First-principles data

Crystal, Symmetry, System, Method, Remark, Result
a-Ga0.7Hf0.3O1.65 on top of GaN, -, -, r2SCAN with hybrid band edges, a learned potential made the glass; this method failed a lab check: barrier for electrons, conduction band offset (barrier for electrons) 0.80 eV
Al3 Ge4 Sm2, Cmce, -, r²SCAN, -, bare Drude plasma energy 3.60 eV; lowest principal unscreened plasma frequency 2.01 eV; ħω of the lowest plasmon 15.63 eV; opaque-surface solar absorptance α_sol 37 %; luminous transmittance of a 10 nm thick film 12 %; energy width ΔE of the hyperbolic window 0.00 eV
Y6As2P3Te, C2/m, -, r²SCAN, -, Fermi-level DOS projected onto Y 4d orbitals (per eV per Y atom) 0.27; Fermi-level DOS projected onto As 4s orbitals (per eV per As atom) 0.001; Fermi-level DOS projected onto As 4p orbitals (per eV per As atom) 0.055; Fermi-level DOS projected onto P 3p orbitals (per eV per P atom) 0.045; Fermi-level DOS projected onto Te 5s orbitals (per eV per Te atom) 0.001; Fermi-level DOS projected onto Te 5p orbitals (per eV per Te atom) 0.052
Br1 F6 O2 Sb1, P2/c, -, r2SCAN+rVV10, -, mean net atomic charge of Sb from Bader analysis 3.40 e; mean net atomic charge of Br from Bader analysis 2.16 e; mean net atomic charge of O from Bader analysis -0.68 e; mean net atomic charge of F from Bader analysis -0.70 e
Mg8VO9, I4/mmm, -, r²SCAN, -, incompressibility 170 GPa
Gd2Re2Si2B, C2/m, -, r²SCAN, -, shortest Re–B bond length 2.04 Å; shortest Re–Si bond length 2.47 Å; shortest Gd–B bond length 2.70 Å
Ag2Al2SeS3, C2, "neutral S vacancy, site 4c at 0.25 0.27 0.7, S-rich", r²SCAN, -, formation energy E_f 3.09 eV
C28H20Br2HgN8O2, P-1, -, r2SCAN+rVV10, -, ΔE(VB1–VB2) 0.02 eV